Calculated properties

Compound & Space group & Case & Functional & Result & lab value \\
\hline
RhOsSrP2 & P3_221 & - & PBEsol, quasi-harmonic to first order, at constant pressure, with the electrons' part, if any & heat capacity at constant pressure at 300 K by PBEsol 113.5 J/(mol K) & - \\
Li2CaMgCl6 & C2/c & - & PBEsol, harmonic & ratio of the lowest phonon gap's upper edge to its lower (1 if there is no gap) by PBEsol 1.03; zero-point energy by PBEsol 35.5 meV per atom; vibrational entropy at 298 K by PBEsol 327 J/(mol K) & - \\
rock-salt ScP & Fm-3m & - & PBEsol & mean linear thermal expansion coefficient at 300 K 9.294 10⁻⁶/K; mean Grüneisen parameter at 300 K 1.440; heat capacity at constant pressure at 300 K 44.42 J/(mol K); entropy at 298.15 K 45.80 J/(mol K) & - \\
ThAu2Be2 & I4/mmm & element: Au & PBEsol, harmonic, at constant volume & harmonic heat capacity at 298 K by PBEsol 112.5 J/(mol K) & - \\
LiBH4 & P2_13 & - & a learned potential, harmonic, on a structure that the potential relaxed and DFT didn't & ratio of the lowest phonon gap's upper edge to its lower (1 if there is no gap) by a learned potential 1.04; zero-point energy by a learned potential 187.9 meV per atom; vibrational entropy at 298 K by a learned potential 76.2 J/(mol K) & LiBH4 (orthorhombic, Pnma): standard entropy = 76 J/(mol K) \\
BeB2 & Cmcm & - & PBEsol, quasi-harmonic to first order, at constant pressure & heat capacity at constant pressure at 300 K by PBEsol 39.0 J/(mol K) & - \\
ordered Ba0.75Sr0.25Sn0.75Si0.25 & Amm2 & - & r²SCAN, harmonic, at constant volume & harmonic heat capacity at 298 K by r2SCAN 48.8 J/(mol K) & - \\
Ni3MnO4 & R-3m & - & PET-OMat, quasi-harmonic to first order, at constant pressure (on a structure that the potential relaxed and DFT didn't) & heat capacity at constant pressure at 300 K by a learned potential 170.4 J/(mol K) & - \\
ε-FeSi & P2_13 & at a pressure of 16 GPa & PBEsol & lowest optical phonon at the zone centre (negative if imaginary) 227.3 cm⁻¹; mean linear thermal expansion coefficient at 300 K 5.242 10⁻⁶/K; mean Grüneisen parameter at 300 K 1.511; heat capacity at constant pressure at 300 K 39.94 J/(mol K); entropy at 298.15 K 33.16 J/(mol K) & FeSi (P213) at ambient pressure: linear thermal expansion coefficient = 12.7 10⁻⁶/K (293 to 1343 K), heat capacity = 48.5 J/(mol K) (298 K), standard entropy = 11 cal/(mol K) (298 K) \\
GaCaGeH & P3m1 & - & PBEsol & mean linear thermal expansion coefficient at 300 K 15.80 10⁻⁶/K; mean Grüneisen parameter at 300 K 1.287; heat capacity at constant pressure at 300 K 79.08 J/(mol K); entropy at 298.15 K 107.76 J/(mol K) & - \\
Ac3RuIr2Sn3 & P-62m & - & PBEsol, harmonic & ratio of the lowest phonon gap's upper edge to its lower (1 if there is no gap) by PBEsol 1.09; zero-point energy by PBEsol 18.7 meV per atom; vibrational entropy at 298 K by PBEsol 405.0 J/(mol K) & - \\
AgSrTeF & P4/nmm & - & PET-OMAD-S (machine-learned potential) & lowest optical phonon at the zone centre (negative if imaginary) 52.84 cm⁻¹; mean linear thermal expansion coefficient at 300 K 19.84 10⁻⁶/K; mean Grüneisen parameter at 300 K 1.653; heat capacity at constant pressure at 300 K 98.80 J/(mol K); entropy at 298.15 K 166.68 J/(mol K) & - \\
cubic SnBaO3 & - & at a pressure of 5 GPa & PBEsol & lowest optical phonon at the zone centre (negative if imaginary) 135.8 cm⁻¹; mean linear thermal expansion coefficient at 300 K 7.856 10⁻⁶/K; mean Grüneisen parameter at 300 K 1.661; heat capacity at constant pressure at 300 K 103.95 J/(mol K); entropy at 298.15 K 120.95 J/(mol K) & SnBaO3 (Pm-3m) at ambient pressure: linear thermal expansion coefficient = 9.3 10⁻⁶/K (ceramic, 300 to 1773 K, 95% dense, dilatometry) \\
cubic SrF2 & - & - & PET-OMAD-S (machine-learned potential) & mean linear thermal expansion coefficient at 300 K 18.75 10⁻⁶/K; mean Grüneisen parameter at 300 K 1.746; heat capacity at constant pressure at 300 K 70.14 J/(mol K); entropy at 298.15 K 82.71 J/(mol K) & linear thermal expansion coefficient = 18.1 10⁻⁶/K (fluorite, single crystal), Grüneisen parameter = 1.637 (fluorite, 295 K), heat capacity = 69.9 J/(mol K) (polycrystal, cast), standard entropy = 82.1 J/(mol K) (298 K) \\
Zn2Ir5SiB2 & P4/mbm & - & PBEsol, quasi-harmonic to first order, at constant pressure, with the electrons' part, if any & heat capacity at constant pressure at 300 K by PBEsol 223 J/(mol K) & - \\
La4As3 & I-43d & - & a learned potential, quasi-harmonic to first order, at constant pressure, on a structure that the potential relaxed and DFT didn't & heat capacity at constant pressure at 300 K by a learned potential 172.2 J/(mol K) & - \\